r2SCAN gives LaLi₂Pd [Cmcm, orthorhombic] a cell volume V of 353.4 Å³ and a number of atoms in the cell of 16. PET-OMat-S (machine-learned potential) gives As₂CCa [R-3m, rhombohedral] a cell volume (hexagonal axes) of 371.1 Å³, a number of formula units Z of 3 and a volume per atom of 30.92 Å³. r2SCAN predicts that Ge₃Na₂P₃ [C2/m, monoclinic] has a unit-cell volume (Z = 4) of 723.2 Å³. PBEsol+D3(BJ) gives ClNa₂ORb [P4/mbm, tetragonal] a unit cell volume of 215.0 Å³ and a number of atoms in the cell of 10. SevenNet-0 (machine-learned potential) predicts that rhombohedral FeLaO₃ has a unit cell volume (hexagonal axes, Z = 6) of 375.3 Å³. r2SCAN+D4 gives GeNF [R-3m] a unit-cell volume (hexagonal axes, Z = 6) of 233.5 Å³ and a volume per atom of 12.97 Å³. SevenNet-0 (machine-learned potential) gives Co₃GeSi₂Ti₃ [P-6, hexagonal] a cell volume of 119.0 Å³ and a number of atoms in the cell of 9. r2SCAN-L gives CoRuW₂ [P4/mmm, tetragonal] a unit cell volume (Z = 1) of 56.17 Å³ and a volume per atom of 14.04 Å³. r2SCAN+rVV10 gives Nb₂SbTe₃Zn [Pm, monoclinic] a cell volume (Z = 1) of 174.5 Å³ and a volume per atom of 24.93 Å³. r2SCAN+rVV10 gives Co₈Pt [Cmcm, orthorhombic] a unit cell volume (36 atoms) of 401.0 Å³. Stillinger-Weber (force field) predicts that Cd2HgZn2S5 [Cm] has a unit cell volume of 455.3 Å³ and a number of atoms in the cell of 20. r2SCAN+D3(BJ) predicts that CoS [P4/nmm, tetragonal] has a conventional cell volume of 62.52 Å³ and a number of formula units Z of 2.